Calculated properties

Crystal; Space group; System; Method; Remark; Result
BaCuFSe; P4/nmm; La incorporated on the Ba sublattice, in the growth environment that most promotes this defect; r2SCAN with HSE06 band edges; further charges may be stable; energy of defect formation with the Fermi level at the gap centre 0.99 eV
Al2GeS; I-42d; Al_Ge + Ge_Al antisite pair, charge: 0; r²SCAN; -; close anti-site pair energy 2.60 eV